Computed values

With r²SCAN, we obtain for tetragonal Y3Si2(111) [P4/mbm] a work function of 3.68 eV.

With r²SCAN, we obtain for tetragonal UNi2Ge2(001) [I4/mmm] (Ge-terminated, with 2 Ni beneath) a work function of 4.68 eV.